First-principles data

crystal	space group	system	theory	lowest energy found relative to the nearest pair (charge -2, 4.54 Å apart) [eV]
monoclinic HfO2	P21/c	La on Hf's site next to La on Hf's site	DFT (r2SCAN)	0.03